According to r2SCAN+rVV10, cubic K2SnBr6 (Fm-3m) has a cell volume of 1156 Å³, a number of formula units Z of 4 and a volume per atom of 32.10 Å³.
According to hybrid DFT (HSE06), LaPdCu2 (R3m, No. 160) has a volume of the unit cell (hexagonal axes) of 237.4 Å³ and a number of formula units Z of 3.
At the SCAN+rVV10 level, Sn3Ge12C (P3m1, No. 156) shows a volume of the conventional unit cell of 374.7 Å³ and a number of formula units Z of 1.
According to DFT (r2SCAN), LiF (Pm-3m, No. 221) has a unit cell volume of 15.72 Å³ and a number of atoms in the cell of 2.
According to HSE12, BaGaSi (P-6m2, No. 187) has a conventional cell volume (Z = 1) of 79.97 Å³.
According to DFT (r2SCAN), Ba4AuSi22 (Ama2, No. 40) has a cell volume of 2247 Å³ and a number of formula units Z of 4.
At the DFT (r2SCAN) level, Ta2ZrSi2C5 (P3m1) shows a cell volume of 130.3 Å³, a number of formula units Z of 1 and a volume per atom of 13.03 Å³.
At the DFT (r2SCAN) level, Ti3MoCu2 (P4/mmm, No. 123) shows a volume of the conventional unit cell of 88.85 Å³, a number of formula units Z of 1 and a volume per atom of 14.81 Å³.
According to r2SCAN+rVV10, AgCd2GaSe2S2 (Cm, No. 8) has a volume of the unit cell (16 atoms) of 394.2 Å³.
According to rVV10, InGaSb2Se2 (Pm, No. 6) has a volume of the unit cell of 193.9 Å³, a number of atoms in the cell of 6 and a volume per atom of 32.32 Å³.
According to DFT (r2SCAN), LaMg2Ni9 (R-3m) has a volume of the unit cell (hexagonal axes) of 482.4 Å³ and a number of atoms in the cell of 36.
According to vdW-DF-cx, LaCu2 (P6/mmm) has a unit cell volume (Z = 1) of 59.97 Å³.